B2AsP in P-4m2, H_i center
functional: r²SCAN+rVV10, against HSE06's band edges
deepest defect transition level, from the nearer of the VBM and CBM: 0.67 eV
donor CTL below the CB minimum: 1.13 eV
acceptor level above the VBM: 1.48 eV
formation energy of H_i⁺ at the VBM: 2.34 eV

amorphous Ge22Se63S15
functional: r²SCAN with HSE06's shift
remark: a learned potential made the glass
index of refraction (n) for 1550 nm light: 2.345